Computed values

rocksalt yttrium monosulfide (#225)
functional: revTPSS
volume of the conventional unit cell: 167.7 Å³
number of formula units Z: 4

YFe2Ga2C (#123)
functional: vdW-DF-cx
volume of the conventional unit cell (6 atoms): 80.67 Å³

NaLiAl2S4 (C2221)
functional: DFT-PBEsol
volume of the conventional unit cell: 693.7 Å³
number of formula units Z: 4

InSeBr (P63mc)
functional: r2SCAN+D3(BJ)
volume of the conventional unit cell (Z = 2): 170.3 Å³
volume per atom: 28.38 Å³

TiWGeSi3 (#99)
functional: DFT-PBEsol
volume of the conventional unit cell (Z = 1): 83.91 Å³

ZnGaSnSb3 (#122)
functional: r2SCAN+rVV10
volume of the conventional unit cell (48 atoms): 1448 Å³

Ca2MgRh2 (#71)
functional: DFT (r2SCAN)
volume of the conventional unit cell: 212.9 Å³
number of formula units Z: 2
volume per atom: 21.29 Å³

Be3HgS4 (#65)
functional: DFT-PBEsol
volume of the conventional unit cell: 229.7 Å³
number of atoms in the cell: 16

Hg2Zn2Se3Te (Cm)
functional: r2SCAN+rVV10
volume of the conventional unit cell: 430.9 Å³
number of formula units Z: 2
volume per atom: 26.93 Å³

YHf2N3 (#139)
functional: PET-MAD-S 1.6 (machine-learned potential)
volume of the conventional unit cell (Z = 2): 150.7 Å³

ordered Hg0.2Mg0.8Se0.2Te0.8 (#8)
functional: DFT-PBEsol
volume of the conventional unit cell: 642.5 Å³
number of atoms in the cell: 20

nickel monoaluminide (#156)
functional: DFT-PBEsol
volume of the conventional unit cell (6 atoms): 74.72 Å³
volume per atom: 12.45 Å³

Ti2GaC MAX phase (P63/mmc)
functional: DFT-PBEsol
volume of the conventional unit cell: 106.8 Å³
number of formula units Z: 2
volume per atom: 13.34 Å³

ordered Al0.5In0.3Ga0.2As (#6)
functional: PET-OMAD-S+D3(BJ) (machine-learned potential)
volume of the conventional unit cell (20 atoms): 472.7 Å³

Ba3Al2Ge2 (#71)
functional: DFT (r2SCAN)
volume of the conventional unit cell (14 atoms): 448.3 Å³

Ni3Cu (#12)
functional: DFT-PBEsol
volume of the conventional unit cell: 84.71 Å³
number of formula units Z: 2

SrAl2Si2 (#129)
functional: DFT (r2SCAN)
volume of the conventional unit cell (Z = 2): 208.6 Å³

ScInN2 (#122)
functional: DFT-PBEsol
volume of the conventional unit cell: 237.5 Å³
number of formula units Z: 4
volume per atom: 14.84 Å³

C5Cl3BrOS (#14)
functional: HSE06+D3
volume of the conventional unit cell: 944.6 Å³
number of formula units Z: 4

Cu2WO4 (#227)
functional: DFT-PBE
volume of the conventional unit cell: 4523 Å³
number of formula units Z: 8

W2MoS6O3 (#65)
functional: PET-OMAD-S (machine-learned potential)
volume of the conventional unit cell (Z = 2): 540.3 Å³
volume per atom: 22.51 Å³

La3P2S (#12)
functional: hybrid DFT (HSE06)
volume of the conventional unit cell: 321.9 Å³
number of formula units Z: 2
volume per atom: 26.83 Å³

B20 RhGe (P213)
functional: PET-OMat-S (machine-learned potential)
volume of the conventional unit cell (8 atoms): 119.2 Å³

ScPt4Au (F-43m)
functional: DFT-PBEsol
volume of the conventional unit cell (Z = 4): 401.8 Å³